DFT results

1. Sn in strained Al15Ga33N48 (ε = +2%): VASP (PBEsol, Makov-Payne) (+/−) transition level depth -0.739 eV, defect correlation energy U 1.55 eV
2. Sn in strained Al36Ga12N48 (ε = −2%): our DFT code (r²SCAN, Freysoldt) (+/−) transition level depth 0.432 eV, defect correlation energy U -0.148 eV
3. Sn in strained Al20Ga28N48 (ε = −1%): HSE (32% exact exchange) with Kumagai-Oba charge correction (+/−) transition level depth 0.210 eV, defect correlation energy U -0.129 eV, energy for optical ionization 1.74 eV
4. Se in Al32Ga14B2N48 at −2% strain: HSE (32% exact exchange) with Kumagai-Oba charge correction (+/−) transition level depth 0.436 eV, defect correlation energy U 0.268 eV, energy for optical ionization 1.41 eV